First-principles data

| Compound | Symmetry | Theory | Remark | Result |
|---|---|---|---|---|
| Cu2GeO3 | C2/c | HSE06 hybrid DFT | - | magnetic moment 0.00 μB/formula unit |
| AlSiS | R-3m | r2SCAN+D4 | - | total spin moment 0.00 μB per formula unit |
| V2Lu2BaO7 | Imm2 | r2SCAN meta-GGA | another spin order may be lower | net magnetic moment 4.00 μB per formula unit |
| CaBe(CO3)2 | Pc | r2SCAN meta-GGA | - | total magnetization 0.00 μB per formula unit |
| RbNaO | P4/nmm | DFT (PBEsol) | - | total spin moment 0.00 μB/formula unit |
| L21 GaMnNi2 | - | r2SCAN meta-GGA | - | total spin moment 4.77 μB per formula unit |
| Cu16RuCo | C2/m | HSE12s | another spin order may be lower | total magnetic moment 3.28 μB per formula unit |
| Zn2MgTe3 | Cc | r2SCAN+rVV10 | - | net moment per formula unit 0.00 μB |
| CoTi | Pm-3m | PBEsol+SOC | doubtful | magnetic moment 0.68 μB per formula unit |
| CaRh2Ge2 | I4/mmm | r2SCAN meta-GGA | - | total spin moment 0.00 μB/formula unit |
| PdFeP | P4/nmm | rVV10 | - | magnetic moment 0.14 μB/formula unit |
| RhOSe | F-43m | r2SCAN+rVV10 | - | total magnetic moment per formula unit 0.00 μB |
| CrNbCl6 | C2/m | r2SCAN+U+rVV10 | the magnetic order is undecided | total spin moment per formula unit 3.00 μB |
| Dy2O2(CO3) | Cmcm | HSE06 hybrid DFT | 4f moments left out | magnetic moment 0.00 μB/formula unit |
| Na22Sb7S31 | P1 | r2SCAN meta-GGA | the magnetic order is undecided | net moment 1.00 μB/formula unit |
| Lu5Bi3S12 | Pm | r2SCAN+rVV10 | - | net magnetic moment 0.00 μB per formula unit |
| ZnAl2Te4 | I-42m | HSE06+D3 | - | total magnetic moment per formula unit 0.00 μB |
| Cu2Pd3Ni3Pt4 | I4/mmm | HSE06 hybrid DFT | doubtful; another spin order may be lower | net magnetisation per formula unit 4.83 Bohr magnetons |
| Tl3AsS3 | P213 | r2SCAN+rVV10 | - | magnetic moment 0.00 μB per formula unit |
| LaGaTe2 | P21/m | r2SCANh | - | total magnetic moment 0.00 μB per formula unit |
| BeCa2F6 | C2/c | r2SCAN+rVV10 | - | magnetic moment 0.00 μB/formula unit |
| KNaMg2F6 | I4mm | r2SCAN meta-GGA | - | magnetic moment 0.00 μB/formula unit |
| SnNi2Sc2 | P4/mbm | r2SCAN meta-GGA | - | net magnetic moment 0.00 μB per formula unit |
| Nb5Ge3 | I4/mcm | optB88-vdW | - | magnetic moment 0.00 μB per formula unit |